[rVV10] LiSe8 (P-1, triclinic): energy of formation = -0.09 eV per atom
[LAK] LaTaSbO6 (P312) (remark: doubtful: it includes the strain energy of another functional's geometry): energy of formation = -2.81 eV per atom